Computed values

Cs3RbCd2Sn2 (Pm, monoclinic) by HSE06 hybrid DFT => calculated min. direct gap 0.65 eV, calculated SOC-corrected band gap 0.66 eV, calculated min. direct gap (incl. SOC) 0.66 eV